## ordered NiIn0.5Ga0.5 (#25), compare: mixture
PBEsol against the same mixture relaxed again results
energy in PBEsol above the mixture of its competing phases: 57 meV per atom